Computed values

Li2PmSmSe4 (P2/m) by r²SCAN (remark: 4f levels left out) → energy above hull 0.0 meV/atom, density 5.32 g/cm³
Tl3Er3ZrSe8 (R-3m) by r2SCAN+rVV10 (remark: 4f levels left out) → energy above hull 11 meV/atom, density 7.03 g/cm³, formation energy with spin-orbit coupling -1.555 eV/atom
KSbTeSe (P3m1, trigonal) by r2SCAN+rVV10 → energy above hull 32 meV/atom, cohesive energy 2.91 eV/atom, density 4.76 g/cm³, formation energy with spin-orbit coupling -0.671 eV/atom
TlHgInCl₂ (P2₁/m, monoclinic) by r2SCAN+rVV10 → energy above hull 98 meV/atom, cohesive energy 2.49 eV/atom, density 6.62 g/cm³, formation energy with spin-orbit coupling -0.769 eV/atom
ordered K₀.₇₅Na₀.₂₅Se (Immm, orthorhombic) by r2SCAN+rVV10 → energy above hull 61 meV/atom, cohesive energy 2.87 eV/atom, density 2.95 g/cm³
Rb4InBr5 (I4) by r2SCAN+rVV10 → energy above hull 21 meV/atom, cohesive energy 3.06 eV/atom, density 3.65 g/cm³
Zn4MnS5 (Cm) by r²SCAN → energy above hull 10 meV/atom, cohesive energy 3.39 eV/atom, density 3.96 g/cm³
CdAu₂I₄ (I4̄, tetragonal) by r2SCAN+rVV10 → energy above hull 123 meV/atom, cohesive energy 2.31 eV/atom, density 6.83 g/cm³, formation energy with spin-orbit coupling -0.171 eV/atom
Na₃YPu₂Se₆ (C2/m, monoclinic) by r2SCAN+rVV10 → energy above hull 0.0 meV/atom, cohesive energy 4.45 eV/atom, density 5.96 g/cm³, formation energy with spin-orbit coupling -1.826 eV/atom
C₆H₅Cu₂N₅ (P2₁/c, monoclinic) by r2SCAN+rVV10 → energy above hull 219 meV/atom, cohesive energy 4.95 eV/atom, density 2.32 g/cm³
RbAgS₄ (P2₁2₁2₁, orthorhombic) by r2SCAN+rVV10 → energy above hull 13 meV/atom, cohesive energy 3.18 eV/atom, density 3.54 g/cm³
TlCmTe₂ (R3̄m, rhombohedral) by r2SCAN+rVV10 → energy above hull 0.0 meV/atom, cohesive energy 4.03 eV/atom, density 8.34 g/cm³, net moment 0.00 μB per formula unit, formation energy with spin-orbit coupling -1.101 eV/atom
BaCuCl3 (P21/c) by r2SCAN+rVV10 → energy above hull 28 meV/atom, cohesive energy 4.10 eV/atom, density 4.00 g/cm³
Rb₃VBr₆ (P2₁/c, monoclinic) by r2SCAN+U+rVV10 → energy above hull 29 meV/atom, density 3.73 g/cm³
Tl₃YAc₂S₆ (C2/m, monoclinic) by r2SCAN+rVV10 → energy above hull 44 meV/atom, cohesive energy 4.84 eV/atom, density 6.41 g/cm³, formation energy with spin-orbit coupling -1.674 eV/atom
UMo₂O₈ (Pban, orthorhombic) by r2SCAN+U → energy above hull 0.0 meV/atom, density 6.07 g/cm³ [lab value: UMo2O8 (sedovite): density 4.2 g/cm³]
Rb3IrF8 (P63mc) by r²SCAN → energy above hull 0.0 meV/atom, cohesive energy 3.76 eV/atom, density 4.83 g/cm³, formation energy with spin-orbit coupling -2.414 eV/atom
Cs₂NiH₆ (Fm3̄m, cubic) by r²SCAN → energy above hull 0.0 meV/atom, cohesive energy 2.49 eV/atom, density 3.24 g/cm³
La3N2Br3 (Cmcm) by r2SCAN+rVV10 → energy above hull 78 meV/atom, cohesive energy 5.39 eV/atom, density 5.80 g/cm³
Tl₃YNp₂Te₆ (C2/m, monoclinic) by r2SCAN+rVV10 → energy above hull 0.0 meV/atom, cohesive energy 4.11 eV/atom, density 7.63 g/cm³
ZnCoPu₂O₈ (Cmmm, orthorhombic) by r2SCAN+U → energy above hull 70 meV/atom, density 8.40 g/cm³, formation energy with spin-orbit coupling -2.407 eV/atom
Na₃CuF₇ (Cm, monoclinic) by r²SCAN → energy above hull 73 meV/atom, cohesive energy 3.44 eV/atom, density 3.18 g/cm³
BaBiAtO₆ (P312, trigonal) by r²SCAN → energy above hull 32 meV/atom, density 6.70 g/cm³, formation energy with spin-orbit coupling -1.143 eV/atom
C₁₆H₆F₄N₄ (P2₁/c, monoclinic) by r2SCAN+rVV10 → energy above hull 458 meV/atom, cohesive energy 5.40 eV/atom, density 1.75 g/cm³